compound	space group	system	theory	result
BaNbF7	#11	T = 300 K	r²SCAN	lattice thermal conductivity along the a axis within a single 100 nm grain 0.70 W m-1 K-1; lattice thermal conductivity along the b axis within a single 100 nm grain 0.79 W m-1 K-1; c-axis lattice thermal conductivity of a single 100 nm grain 0.84 W m-1 K-1
TbNiP2	I-4m2	(103) surface	the study of adsorption in BEEF-vdW (on RPBE's structures)	standard deviation of the hydrogen adsorption energy over the BEEF-vdW ensemble 0.09 eV; standard deviation of the sulfur adsorption energy over the BEEF-vdW ensemble 0.12 eV; BEEF-vdW ensemble standard deviation of E_ads(H) − E_ads(S) 0.14 eV
Cu3ZnF7	R3m	-	r²SCAN	ρ 4.22 g/cm³
K2SnBr6	P21/c	-	r2SCAN+rVV10	avg. Bader charge (K) 0.86 e; avg. Bader charge (Sn) 1.79 e; avg. Bader charge (Br) -0.59 e
PbVF6	#2	-	HSE06	theoretical band gap Eg 3.0 eV
BaCa2Se3	#164	-	HSE06	theoretical band gap Eg 2.7 eV
Ti5Rh6Zn	#71	-	r²SCAN	imaginary part of the dielectric constant due to interband transitions at 3 eV 24; imaginary part of the dielectric constant due to interband transitions at 5 eV 11
ZnNiCoF6	#163	-	r2SCAN+U	Curie temperature (Tc) 40 K; magnetic transition temperature (MFA) 57 K; Curie–Weiss temperature -56 K; magnon bandwidth 15 meV; magnon stiffness constant D 123 meV Å²; A_exch 0.49 pJ/m